Simulation summary

| crystal | space group | theory | cell volume V (hexagonal axes, Z = 3) [Å³] |
|---|---|---|---|
| LuInS2 | R-3m | DFT (r2SCAN) | 295.0 |